Compound, Space group, Case, Theory, Result
InZnTlSe3, "P2_1/m, no. 11", -, r²SCAN+rVV10, "electrons per atom (filled shells, Tl 6s) 1.9; band centre from the valence band top (filled shells, Tl 6s) -4.47 eV; electrons per atom (filled shells, Tl 6p) 0.9; electrons per atom (filled shells, Zn 3d) 10; band centre from the valence band top (filled shells, Zn 3d) -6.68 eV; electrons per atom (filled shells, In 5s) 1.0"
ScMgAu2Si2, P-6m2, -, DFT (r2SCAN), permittivity at 633 nm (ε1) 12; permittivity at 633 nm (ε2) 19
MgCuP2O7, "P-1, no. 2", at 600 kelvin, DFT (r2SCAN), lattice thermal conductivity (a) 2.6 W/(m K); lattice thermal conductivity (b) 2.9 W/(m K); lattice thermal conductivity (c) 2.1 W/(m K)
Mo2LiSbO8, "C2/c, no. 15", -, DFT (r2SCAN), shear modulus 44.3 GPa; Young's modulus 108 GPa; Poisson ratio 0.22; density 5.09 g/cm³; hydrostatic bulk modulus 65.3 GPa; universal anisotropy index 0.16